First-principles data

Task: estimate the r2SCAN+rVV10 result for NaPu3Cl8 (R-3m).
Answer: energy above hull (E_hull) 20 meV per atom, energy of cohesion 4.30 eV atom⁻¹, DOS at the Fermi level 1.01 per eV per atom, Sommerfeld parameter γ from the bare DOS at EF 28.6 mJ/(mol K²), density 5.54 g cm⁻³ and formation enthalpy with spin-orbit coupling -2.333 eV atom⁻¹

Task: estimate the r2SCAN+rVV10 result for La₇SbS₅ (Cmcm).
Answer: energy above hull (E_hull) 36 meV per atom, energy of cohesion 5.79 eV atom⁻¹, DOS at the Fermi level 0.60 per eV per atom, Sommerfeld parameter γ from the bare DOS at EF 18.3 mJ/(mol K²), density 5.82 g cm⁻³ and formation enthalpy with spin-orbit coupling -2.114 eV atom⁻¹

Q: What does r2SCAN meta-GGA give for Sc₂ReB₆ (Pbam)?
A: The energy above hull (E_hull) is 0.0 meV per atom, the energy of cohesion is 6.65 eV atom⁻¹, the DOS at the Fermi level is 0.21 per eV per atom, the Sommerfeld parameter γ from the bare DOS at EF is 4.50 mJ/(mol K²), the density is 6.49 g cm⁻³ and the formation enthalpy with spin-orbit coupling is -0.778 eV atom⁻¹.

Task: estimate the r2SCAN meta-GGA result for NiRu₄Ir₅ (P4/mmm).
Answer: energy above hull (E_hull) 26 meV per atom, energy of cohesion 6.57 eV atom⁻¹, DOS at the Fermi level 0.97 per eV per atom, Sommerfeld parameter γ from the bare DOS at EF 22.8 mJ/(mol K²), density 17.41 g cm⁻³ and formation enthalpy with spin-orbit coupling -0.027 eV atom⁻¹

Q: What does r2SCAN+rVV10 give for Ba3Au4P2 (C2/m)?
A: The energy above hull (E_hull) is 28 meV per atom, the energy of cohesion is 4.15 eV atom⁻¹, the DOS at the Fermi level is 0.19 per eV per atom, the Sommerfeld parameter γ from the bare DOS at EF is 3.96 mJ/(mol K²), the density is 8.90 g cm⁻³ and the formation enthalpy with spin-orbit coupling is -0.923 eV atom⁻¹.

Task: estimate the r2SCAN meta-GGA result for Zr₂CuSb (P2₁/m).
Answer: energy above hull (E_hull) 71 meV per atom, energy of cohesion 5.01 eV atom⁻¹, DOS at the Fermi level 0.71 per eV per atom, Sommerfeld parameter γ from the bare DOS at EF 6.68 mJ/(mol K²), density 7.57 g cm⁻³ and formation enthalpy with spin-orbit coupling -0.556 eV atom⁻¹

Task: estimate the r2SCAN+rVV10 result for Co₂TiSe₃ (P2₁/m).
Answer: energy above hull (E_hull) 93 meV per atom, energy of cohesion 4.50 eV atom⁻¹, DOS at the Fermi level 0.31 per eV per atom, Sommerfeld parameter γ from the bare DOS at EF 4.32 mJ/(mol K²) and density 5.71 g cm⁻³

Task: estimate the r2SCAN meta-GGA result for Mg2Pt3Al9 (Cmcm).
Answer: energy above hull (E_hull) 28 meV per atom, energy of cohesion 4.40 eV atom⁻¹, DOS at the Fermi level 0.17 per eV per atom, Sommerfeld parameter γ from the bare DOS at EF 5.6 mJ/(mol K²), density 6.39 g cm⁻³ and formation enthalpy with spin-orbit coupling -0.630 eV atom⁻¹

Task: estimate the r2SCAN meta-GGA result for Heusler YCu2In (Fm-3m).
Answer: energy above hull (E_hull) 42 meV per atom, energy of cohesion 3.94 eV atom⁻¹, DOS at the Fermi level 0.33 per eV per atom, Sommerfeld parameter γ from the bare DOS at EF 3.12 mJ/(mol K²) and density 7.66 g cm⁻³

Q: What does r2SCAN+rVV10 give for Gd₂TeI₂ (R-3m)?
A: The energy above hull (E_hull) is 35 meV per atom, the energy of cohesion is 4.33 eV atom⁻¹, the DOS at the Fermi level is 0.32 per eV per atom, the Sommerfeld parameter γ from the bare DOS at EF is 3.80 mJ/(mol K²), the density is 6.65 g cm⁻³ and the formation enthalpy with spin-orbit coupling is -1.519 eV atom⁻¹.

Task: estimate the r2SCAN meta-GGA result for MnPt4Cu (P21/m).
Answer: energy above hull (E_hull) 43 meV per atom, energy of cohesion 5.34 eV atom⁻¹, DOS at the Fermi level 0.62 per eV per atom, Sommerfeld parameter γ from the bare DOS at EF 8.82 mJ/(mol K²), density 17.1 g cm⁻³ and formation enthalpy with spin-orbit coupling -0.345 eV atom⁻¹

Q: What does r2SCAN meta-GGA give for Y₂PtZn₅ (Cmcm)?
A: The energy above hull (E_hull) is 42 meV per atom, the energy of cohesion is 3.24 eV atom⁻¹, the DOS at the Fermi level is 0.39 per eV per atom, the Sommerfeld parameter γ from the bare DOS at EF is 7.44 mJ/(mol K²), the density is 7.90 g cm⁻³ and the formation enthalpy with spin-orbit coupling is -0.573 eV atom⁻¹.

Task: estimate the r2SCAN meta-GGA result for TiVMoRh (F-43m).
Answer: energy above hull (E_hull) 52 meV per atom, energy of cohesion 5.55 eV atom⁻¹, DOS at the Fermi level 0.39 per eV per atom, Sommerfeld parameter γ from the bare DOS at EF 3.68 mJ/(mol K²) and density 8.60 g cm⁻³

Task: estimate the r2SCAN meta-GGA result for MgCu₅ (C2/m).
Answer: energy above hull (E_hull) 50 meV per atom, energy of cohesion 3.54 eV atom⁻¹, DOS at the Fermi level 0.29 per eV per atom, Sommerfeld parameter γ from the bare DOS at EF 4.08 mJ/(mol K²) and density 7.63 g cm⁻³

Task: estimate the r2SCAN+rVV10 result for Cs2TlPbBr6 (P21/c).
Answer: energy above hull (E_hull) 41 meV per atom, energy of cohesion 2.95 eV atom⁻¹, DOS at the Fermi level 0.28 per eV per atom, Sommerfeld parameter γ from the bare DOS at EF 6.7 mJ/(mol K²), density 5.00 g cm⁻³ and formation enthalpy with spin-orbit coupling -1.317 eV atom⁻¹

Q: What does r2SCAN meta-GGA give for MoIr₅Al₄ (P4/mmm)?
A: The energy above hull (E_hull) is 22 meV per atom, the energy of cohesion is 6.44 eV atom⁻¹, the DOS at the Fermi level is 0.18 per eV per atom, the Sommerfeld parameter γ from the bare DOS at EF is 4.3 mJ/(mol K²), the density is 14.15 g cm⁻³ and the formation enthalpy with spin-orbit coupling is -0.852 eV atom⁻¹.

Task: estimate the r2SCAN meta-GGA result for Ag₄AuIn (C2/m).
Answer: energy above hull (E_hull) 23 meV per atom, energy of cohesion 2.96 eV atom⁻¹, DOS at the Fermi level 0.28 per eV per atom, Sommerfeld parameter γ from the bare DOS at EF 3.90 mJ/(mol K²), density 11.44 g cm⁻³ and formation enthalpy with spin-orbit coupling -0.077 eV atom⁻¹

Q: What does r2SCAN meta-GGA give for La₂CeYN₄ (P2/m)?
A: The energy above hull (E_hull) is 24 meV per atom, the energy of cohesion is 6.05 eV atom⁻¹, the DOS at the Fermi level is 0.42 per eV per atom, the Sommerfeld parameter γ from the bare DOS at EF is 7.84 mJ/(mol K²) and the density is 6.96 g cm⁻³.

Task: estimate the r2SCAN meta-GGA result for Ti₆MoCo (I4/mmm).
Answer: energy above hull (E_hull) 64 meV per atom, energy of cohesion 4.88 eV atom⁻¹, DOS at the Fermi level 1.02 per eV per atom, Sommerfeld parameter γ from the bare DOS at EF 19.20 mJ/(mol K²) and density 5.73 g cm⁻³

Task: estimate the r2SCAN meta-GGA result for La₅Ru₂Ge (I4/mcm).
Answer: energy above hull (E_hull) 40 meV per atom, energy of cohesion 4.99 eV atom⁻¹, DOS at the Fermi level 0.93 per eV per atom, Sommerfeld parameter γ from the bare DOS at EF 17.52 mJ/(mol K²) and density 7.45 g cm⁻³

Task: estimate the r2SCAN meta-GGA result for AuTaS₂ (P6₃/mmc).
Answer: energy above hull (E_hull) 0.0 meV per atom, energy of cohesion 5.22 eV atom⁻¹, DOS at the Fermi level 0.09 per eV per atom, Sommerfeld parameter γ from the bare DOS at EF 0.84 mJ/(mol K²), density 9.89 g cm⁻³ and formation enthalpy with spin-orbit coupling -0.888 eV atom⁻¹

Task: estimate the r2SCAN meta-GGA result for CsCl-type YTl (Pm-3m).
Answer: energy above hull (E_hull) 30 meV per atom, energy of cohesion 3.56 eV atom⁻¹, DOS at the Fermi level 0.69 per eV per atom, Sommerfeld parameter γ from the bare DOS at EF 3.26 mJ/(mol K²), density 9.00 g cm⁻³ and formation enthalpy with spin-orbit coupling -0.518 eV atom⁻¹

Q: What does r2SCAN+rVV10 give for Hg₃TeS₂ (Cc)?
A: The energy above hull (E_hull) is 43 meV per atom, the energy of cohesion is 1.99 eV atom⁻¹, the DOS at the Fermi level is 0.005 per eV per atom, the Sommerfeld parameter γ from the bare DOS at EF is 0.066 mJ/(mol K²), the density is 7.75 g cm⁻³ and the formation enthalpy with spin-orbit coupling is -0.185 eV atom⁻¹.

Task: estimate the r2SCAN meta-GGA result for NpCo₂ (R3m).
Answer: energy above hull (E_hull) 2 meV per atom, energy of cohesion 4.66 eV atom⁻¹, DOS at the Fermi level 1.23 per eV per atom, Sommerfeld parameter γ from the bare DOS at EF 8.70 mJ/(mol K²), density 13.21 g cm⁻³ and formation enthalpy with spin-orbit coupling -0.055 eV atom⁻¹

Q: What does r2SCAN meta-GGA give for Ti₂PdAu₂ (C2/m)?
A: The energy above hull (E_hull) is 42 meV per atom, the energy of cohesion is 4.59 eV atom⁻¹, the DOS at the Fermi level is 0.50 per eV per atom, the Sommerfeld parameter γ from the bare DOS at EF is 5.85 mJ/(mol K²), the density is 12.06 g cm⁻³ and the formation enthalpy with spin-orbit coupling is -0.553 eV atom⁻¹.

Task: estimate the r2SCAN meta-GGA result for EuY₃S₆ (P2₁/m).
Answer: energy above hull (E_hull) 34 meV per atom, energy of cohesion 5.52 eV atom⁻¹, DOS at the Fermi level 0.54 per eV per atom, Sommerfeld parameter γ from the bare DOS at EF 12.6 mJ/(mol K²) and density 4.27 g cm⁻³

Task: estimate the r2SCAN meta-GGA result for ZrTi₂NiPd₃As₄ (Pm).
Answer: energy above hull (E_hull) 13 meV per atom, energy of cohesion 4.76 eV atom⁻¹, DOS at the Fermi level 0.16 per eV per atom, Sommerfeld parameter γ from the bare DOS at EF 4.2 mJ/(mol K²) and density 7.82 g cm⁻³

Task: estimate the r2SCAN meta-GGA result for La₅Ru₃Ga₂ (I2₁3).
Answer: energy above hull (E_hull) 0.0 meV per atom, energy of cohesion 4.95 eV atom⁻¹, DOS at the Fermi level 0.69 per eV per atom, Sommerfeld parameter γ from the bare DOS at EF 16.2 mJ/(mol K²) and density 7.78 g cm⁻³

Task: estimate the r2SCAN meta-GGA result for ZnCr₃(SO₄)₆ (R3).
Answer: energy above hull (E_hull) 12 meV per atom, energy of cohesion 4.51 eV atom⁻¹, DOS at the Fermi level 0.21 per eV per atom, Sommerfeld parameter γ from the bare DOS at EF 16.7 mJ/(mol K²) and density 3.13 g cm⁻³

Q: What does r2SCAN meta-GGA give for La₄PdIn (C2/c)?
A: The energy above hull (E_hull) is 61 meV per atom, the energy of cohesion is 4.18 eV atom⁻¹, the DOS at the Fermi level is 0.87 per eV per atom, the Sommerfeld parameter γ from the bare DOS at EF is 12.36 mJ/(mol K²) and the density is 6.91 g cm⁻³.

Task: estimate the r2SCAN+rVV10 result for BaCaGa₃ (Cmcm).
Answer: energy above hull (E_hull) 50 meV per atom, energy of cohesion 3.22 eV atom⁻¹, DOS at the Fermi level 0.59 per eV per atom, Sommerfeld parameter γ from the bare DOS at EF 6.95 mJ/(mol K²) and density 4.64 g cm⁻³

Task: estimate the r2SCAN meta-GGA result for BaCa₂LaCo (P4/mmm).
Answer: energy above hull (E_hull) 121 meV per atom, energy of cohesion 2.88 eV atom⁻¹, DOS at the Fermi level 0.55 per eV per atom, Sommerfeld parameter γ from the bare DOS at EF 6.45 mJ/(mol K²) and density 3.70 g cm⁻³